monoclinic AuRu2O3F6 (Cm, no. 8), Au 4f, reference: gold, in space group 225 by DFT (r2SCAN) → initial state part of the shift -0.92 eV
tetragonal La2MoO6 (I-42m, no. 121), La 3d, reference: fcc lanthanum, in space group 225 by DFT (r2SCAN) → initial state part of the shift -3.72 eV
Ta2VO6 (P42/mnm), V 2p core level, reference: vanadium, in space group 229 by DFT (r2SCAN) → initial state part of the shift -0.81 eV
orthorhombic LaY3In4 (Pmma, no. 51), La 3d, reference: fcc lanthanum, in space group 225 by DFT (r2SCAN) → initial state part of the shift 0.01 eV